| crystal | space group | case | method | remark | result |
|---|---|---|---|---|---|
| BiScS3 | R3c, No. 161 | free holes | r²SCAN with spin–orbit coupling | The undoped crystal's own electrons and holes change the coefficient by 10 μV/K or more up to 10¹⁸ per cm³ at 900 K, and the second set's often at heavier doping and lower temperature too. Those values hang on the gap, and on giving electrons and holes the same relaxation time. r2SCAN usually makes a gap too narrow. HSE06 gives these bands a gap of 1.61 eV | thermoelectric power at 600 K and a carrier density of 1e+18 cm⁻³ 680 uV/K; thermoelectric power at 600 K and a carrier density of 1e+19 cm⁻³ 482 uV/K; thermoelectric power at 600 K and a carrier density of 1e+20 cm⁻³ 285 uV/K; thermoelectric power at 600 K and a carrier density of 1e+21 cm⁻³ 104 uV/K |
| TiSn2 | I4/mmm, No. 139 | - | r²SCAN | - | max. atomic moment 0.53 Bohr magnetons; magnetization 0.00 T; Fermi-level spin polarization magnitude 0.00 %; energetic preference for ferromagnetism over the lowest-lying alternative ordering -5.3 meV per magnetic atom |
| Nb2CBi2 | R-3m, No. 166 | - | r²SCAN+rVV10 | - | formation enthalpy -0.34 eV atom⁻¹ |
| RbLuSe2 | R-3m, No. 166 | - | r²SCAN+rVV10 and r²SCAN | - | conduction-band Fröhlich electron–phonon coupling constant 1.84; polaron binding energy E_pol (electron) 44 meV; electron polaron effective mass 0.71 m₀; hole–LO-phonon Fröhlich coupling αh 2.00; binding energy E_pol of a hole polaron 48 meV; polaron-renormalized hole effective mass 0.93 m₀ |
| La2CoPtC | P4/mmm, No. 123 | - | r²SCAN | - | shear modulus 37.9 GPa; Young's modulus 101 GPa; Poisson's ratio (μ) 0.33; crystal density 8.83 g/cm3; B 101 GPa; elastic anisotropy (universal index) 3.0 |
| Zr2V2SnGe | Imma, No. 74 | - | optB88-vdW | - | density of states within about 0.4 eV of the Fermi energy 0.568 states/eV per atom |
| Cs2Ga2As2O | C2/m, No. 12 | +4.5% shear, axes [100] and [010] | HSE | - | lowest zone-center optical phonon frequency (negative if imaginary) 45.87 cm^-1 |
| La4GeAsN | Cmcm, No. 63 | - | r²SCAN+rVV10 | - | 4p orbital population per Ge atom (occupied states) 3.1; EF-referenced center of mass of the occupied Ge 4p partial DOS -1.71 eV; 4s orbital population per As atom (occupied states) 1.5; EF-referenced center of mass of the occupied As 4s partial DOS -10.71 eV; 4p orbital population per As atom (occupied states) 3.8; EF-referenced center of mass of the occupied As 4p partial DOS -2.80 eV |
| Na3Ca3ReO8 | R-3m, No. 166 | - | r²SCAN shifted to the HSE06 gap | - | direct absorption onset at α = 1 μm⁻¹ 2.81 eV; calculated blueshift of the absorption onset from the bandgap 0.06 eV; direct absorption onset at α = 10 μm⁻¹ 3.11 eV; α_dir(589 nm) 0.00 per μm; ideal solar cell efficiency for a 0.5 μm thick absorber with direct absorption only 6.5 % |
| monoclinic lanthanum tantalate(100) surface | P2_1/c, No. 14 | O termination above LaO, from the bulk band edges | r²SCAN | - | surface EA 2.26 eV |
| CdGa4P4Se | R3m, No. 160 | - | r²SCAN | - | volume 21.6 Å^3/atom |
| TiNbZn2 | P4/mmm, No. 123 | - | r²SCAN | - | lightness in the CIE L*a*b* color space 76; CIE 1976 a* coordinate 0.00; CIELAB b* (+ yellow, − blue) -1; C*ab 1 |